Simulation summary

r²SCAN with HSE06 band edges run on barium tungsten oxide (BaWO4) in P21/c, No. 14, K_Ba, 4e site (0.5, 0.56, 0.85) finished: zero-phonon line for electron capture in charge state 0 = 3.98 eV, d_FC (electron capture, initial charge state 0) = 1.47 eV, mean energy of the phonons coupled to electron capture by a center of charge 0 = 59 meV, lower bound on the HR factor for electron capture at charge 0 = 24.8, classical energy barrier to non-radiative electron capture by the defect in charge state 0 = 1.07 eV, vertical emission energy for radiative electron capture by the 0 state = 2.51 eV
PET-OMAD-S (machine-learned potential) run on In5PSb4 in Cmmm, No. 65 finished: softest optical mode frequency at q = 0 (negative if unstable) = -100.1 cm⁻¹
HSE06 on a learned potential's paths run on CuN4Na2O12 in P21/c, No. 14, Na_i migration, ion charge: 1, path: the easiest finished: activation barrier for hopping = 0.56 eV
HSE06 hybrid DFT run on CrF8In2Ti in P-1, No. 2, (1-11)-oriented surface, outermost layer a half-occupied layer of In2F2, subsurface F, F, F, CrTi, F, F, F and In2F2, from the bulk band edges finished: surface electron affinity χ = 2.6 eV
r2SCAN meta-GGA run on Au2La5Pt5 in C2/m, No. 12 finished: interband contribution to ε_2 at 0.5 eV = 81, interband contribution to ε_2 at 0.75 eV = 43, interband contribution to ε_2 at 1 eV = 22, interband contribution to ε_2 at 1.25 eV = 17, interband contribution to ε_2 at 1.5 eV = 14, interband contribution to ε_2 at 2 eV = 13
r2SCAN meta-GGA run on Au5GeMg6 in Cmmm, No. 65 finished: formation energy per atom = -0.5 eV atom⁻¹
r²SCAN+rVV10 run on phosphorus(III) oxide (P2O3) in P21, No. 4 finished: average QTAIM charge of P = 2.35 e, average QTAIM charge of O = -1.56 e
r²SCAN+rVV10 run on CrSTe in P3m1, No. 156 finished: nearest-neighbour bond length d(Cr–S) = 2.32 Å, nearest-neighbour bond length d(Cr–Te) = 2.78 Å
r2SCAN meta-GGA run on CuSeO4 in P-1 finished: Pugh ratio (K/G) = 1.96, speed of longitudinal sound waves = 3.58 km s⁻¹, transverse wave speed c_T = 1.97 km s⁻¹, mean sound speed = 2.20 km s⁻¹, Debye temperature (Θ_D) = 273 K, minimum lattice contribution to the thermal conductivity = 0.73 W/m·K
r2SCAN meta-GGA run on Cu2TiZn in Fm-3m, No. 225 finished: wavelength of the reflectance dip = 460 nm, reflectance R(λ_dip) = 36 %
r2SCAN meta-GGA run on Ag4CaLa5 in P4/mmm, No. 123 finished: formation energy per atom = -0.2 eV atom⁻¹
DFT (PBEsol) run on Ga2MgN4Sn in Pmm2, No. 25 (remark: without LO-TO splitting) finished: highest-frequency Γ mode without LO–TO splitting = 752 cm⁻¹